Calculated properties

* Na5Ir2(HF2)F10 (P-1, #2): r2SCAN ω_max(Γ) without LO-TO splitting 1324 cm⁻¹, ν (strongest IR line) 1259 cm⁻¹, relative contribution of the strongest band to the total infrared intensity 30 %, integrated intensity of the strongest infrared band 2825 km/mol per formula unit, ΣI_IR/V (all modes) 36.05 km/mol per Å³
* YTiO3Cl (C2/m): r2SCAN ω_max(Γ) without LO-TO splitting 773 cm⁻¹, frequency of the most intense Raman mode in the 120–400 cm⁻¹ range 142 cm⁻¹, Raman scattering efficiency of the strongest peak in the 120–400 cm⁻¹ range 759.7 10⁻⁹ per cm and steradian, total Raman scattering efficiency in the 120–400 cm⁻¹ range (excluding LO modes) 1589.1 10⁻⁹ per cm and steradian, peak area of the strongest Raman mode in the 120–400 cm⁻¹ region normalized to the area of the entire spectrum 36 %
* NaCa2ReO6 (R-3, #148): r2SCAN ω_max(Γ) without LO-TO splitting 837 cm⁻¹, frequency of the most intense Raman mode in the 700–1400 cm⁻¹ range 837 cm⁻¹, Raman scattering efficiency of the strongest peak in the 700–1400 cm⁻¹ range 594.1 10⁻⁹ per cm and steradian, total Raman scattering efficiency in the 700–1400 cm⁻¹ range (excluding LO modes) 594.1 10⁻⁹ per cm and steradian, peak area of the strongest Raman mode in the 700–1400 cm⁻¹ region normalized to the area of the entire spectrum 40 %
* NaTaO3 (sodium tantalate) (R-3, #148): r2SCAN ω_max(Γ) without LO-TO splitting 797 cm⁻¹, frequency of the most intense Raman mode in the 700–1400 cm⁻¹ range 732 cm⁻¹, Raman scattering efficiency of the strongest peak in the 700–1400 cm⁻¹ range 194.5 10⁻⁹ per cm and steradian, total Raman scattering efficiency in the 700–1400 cm⁻¹ range (excluding LO modes) 194.5 10⁻⁹ per cm and steradian, peak area of the strongest Raman mode in the 700–1400 cm⁻¹ region normalized to the area of the entire spectrum 44 %
* K2PtP2 (Cmcm, #63): r²SCAN+rVV10 ω_max(Γ) without LO-TO splitting 504 cm⁻¹
* La2B3N3 (Imm2, #44): r2SCAN ω_max(Γ) without LO-TO splitting 1284 cm⁻¹, wavenumber of the softest optical phonon 102 cm⁻¹, RMS phonon frequency 600 cm⁻¹
* LiReO4 (lithium perrhenate) (F-43m, #216): r2SCAN ω_max(Γ) without LO-TO splitting 1042 cm⁻¹, frequency of the most intense Raman mode in the 120–400 cm⁻¹ range 333 cm⁻¹, Raman scattering efficiency of the strongest peak in the 120–400 cm⁻¹ range 53.3 10⁻⁹ per cm and steradian, total Raman scattering efficiency in the 120–400 cm⁻¹ range (excluding LO modes) 70.8 10⁻⁹ per cm and steradian, peak area of the strongest Raman mode in the 120–400 cm⁻¹ region normalized to the area of the entire spectrum 30 %
* SrMg2Sb2 (P-3m1, #164): r²SCAN+rVV10 ω_max(Γ) without LO-TO splitting 246 cm⁻¹, frequency ω of the phonon with the highest Raman intensity 78 cm⁻¹, Raman scattering efficiency of the strongest peak above 50 cm⁻¹ 1223.4 10⁻⁹ per cm and steradian, total Raman scattering efficiency above 50 cm⁻¹ (excluding LO modes) 2569.3 10⁻⁹ per cm and steradian, integrated intensity of the strongest Raman mode normalized to the total spectral area 48 %